formula & space group & functional & result \\
\hline
KHf3Te6 & P-3m1 & r²SCAN, from the Fermi surface & directionally averaged Drude plasma energy 2.37 eV \\
YSc2AlS6 & R3 & HSE06 & computed energy gap 2.75 eV \\
OsO4 & I-42m & LDA & wavenumber of the lowest-lying optical phonon at the Brillouin zone centre (negative if imaginary) 124.8 cm^-1 \\
Sc4Pt5In & P4/mmm & r2SCAN & width of the energy range where the principal components of Re ε differ in sign 0.00 eV; absorptive part ε_2 of the interband dielectric function averaged from 800 to 2500 nm 22 \\